DFT results

UMn2B2 in I4/mmm by DFT (PBE) => unit cell volume 110.2 Å³, number of atoms in the cell 10
Ag3VS2Se2 in Cmm2, no. 35 by r2SCAN+D3(BJ) => unit cell volume 429.7 Å³, number of formula units Z 2